Simulation summary

Compound & Symmetry & System & Theory & Remark & Result \\
\hline
Ca2HfTiO6 & P21/c & electrons & HSE06 with spin–orbit coupling & - & S (300 K, doping 1e+18 cm⁻³) -549 μV/K; S (300 K, doping 1e+19 cm⁻³) -357 μV/K; S (300 K, doping 1e+20 cm⁻³) -204 μV/K; S (300 K, doping 1e+21 cm⁻³) -108 μV/K \\
Mg2PN3 & Cmc21 & Li on Mg's site, in the growth that favours it most & r2SCAN with HSE06 band edges & further charges may be stable & defect formation energy E^f for a mid-gap Fermi level -0.09 eV \\
NaCHN4·H2O & Pmma & - & r2SCAN+rVV10 & - & 2p orbital population per C atom (occupied states) 2.6; band center ε_2p − E_VBM of occupied C states -4.79 eV; 2p orbital population per O atom (occupied states) 5.1; band center ε_2p − E_VBM of occupied O states -3.05 eV; 2p orbital population per N atom (occupied states) 3.4; band center ε_2p − E_VBM of occupied N states -3.18 eV \\
GeC2N4 & Pn-3m & - & MACE-MPA-0 (machine-learned potential) & - & formation enthalpy 0.18 eV atom⁻¹ \\
K2CuF8 & C2/m & - & r2SCAN shifted to the HSE06 gap & - & refractive index extrapolated to infinite wavelength 1.63; ε_∞ 2.65; refractive index at 589 nm 1.71; long-wavelength Δn 0.080; Δn(589 nm) 0.076; E_onset (direct absorption, α = 1/μm) 2.39 eV \\
beta-CsBiS2(001) surface & - & 7.2-Å-thick slab & CHGNet 0.3.0+D3(BJ) (machine-learned potential) & - & E_surf 0.32 J/m^2 \\
MgCdSi2P4 & I-4 & biaxially strained by +2.4% in the (001) plane & DFT-PBEsol & without LO-TO splitting & highest phonon wavenumber at q = 0 (without LO–TO splitting) 473 1/cm \\
ScIn3S6 & R3 & - & DFT-HSE06 & - & ε_∞ 7.23; refractive index 2.69; birefringence Δn 0.020; reflectance in the transparent region below the gap 0.210; optical polarizability 35.5 Å³ per formula unit \\
PuI2 & P63mc & - & r2SCAN+rVV10 & - & mean Pu Bader volume 24.5 Å³; mean I Bader volume 45.5 Å³ \\
Dy2Pt9Ge3 & C2/c & - & DFT-r2SCAN & - & d_NN(Pt–Ge) 2.45 angstrom; d_NN(Dy–Pt) 2.93 angstrom \\
MgAl5 & P1 & - & DFT-r2SCAN & - & free-carrier plasma energy without interband screening 10.22 eV; lowest unscreened intraband plasma energy over electric-field directions 9.84 eV; first (lowest) plasmon energy 15.11 eV; plasmonic quality factor −ε_1/ε_2 at 633 nm 3.2; solar absorptance of an opaque sample 8 %; visible transmittance T_vis at a film thickness of 10 nm 10 % \\
Ga2TeS2 & I41md & - & r2SCAN+rVV10 and r2SCAN & - & frequency ω of the strongest infrared-active mode 271 1/cm; highest infrared intensity among the vibrational modes 681 km/mol; combined IR intensity of all vibrational modes 1239 km/mol; largest ω_LO among the polar modes 374 1/cm \\